Computed values

At the r²SCAN level, the magnesium nickel ruthenium phosphide MgNiRuP2 [I-4m2, tetragonal] shows an ε2^inter(3 eV) of 9.9 and an ε2^inter(5 eV) of 9.8. At the r²SCAN level, the strontium silver gallium germanide SrAgGaGe2 [I-4m2, tetragonal] shows an ε2^inter(3 eV) of 16 and an ε2^inter(5 eV) of 6.3. According to r²SCAN, Rh3Al intermetallic [P63/mmc, hexagonal] has an ε2^inter(0.5 eV) of 111, an ε2^inter(0.75 eV) of 68, an ε2^inter(1 eV) of 64, an ε2^inter(1.25 eV) of 67, an ε2^inter(1.5 eV) of 42 and an ε2^inter(2 eV) of 31. According to r²SCAN, delta′-LiAl3 has an ε2^inter(0.5 eV) of 14, an ε2^inter(0.75 eV) of 38, an ε2^inter(1 eV) of 51, an ε2^inter(1.25 eV) of 48, an ε2^inter(1.5 eV) of 33 and an ε2^inter(2 eV) of 34. At the r²SCAN level, the strontium nickel gold phosphide SrNiAuP [P4/nmm, tetragonal] shows an ε2^inter(0.5 eV) of 71, an ε2^inter(0.75 eV) of 52, an ε2^inter(1 eV) of 20, an ε2^inter(1.25 eV) of 13, an ε2^inter(1.5 eV) of 13 and an ε2^inter(2 eV) of 8.2. At the r²SCAN level, MgGa2Bi intermetallic [P4/mmm, tetragonal] shows an ε2^inter(3 eV) of 13 and an ε2^inter(5 eV) of 3.2. At the r²SCAN level, the scandium oxide Sc6O5 [C2/m, monoclinic] shows an ε2^inter(0.5 eV) of 75, an ε2^inter(0.75 eV) of 55, an ε2^inter(1 eV) of 52, an ε2^inter(1.25 eV) of 36, an ε2^inter(1.5 eV) of 20 and an ε2^inter(2 eV) of 7.4. At the r²SCAN level, MgIr4Zn2Ge [P4/mmm] shows an ε2^inter(3 eV) of 13 and an ε2^inter(5 eV) of 7.3.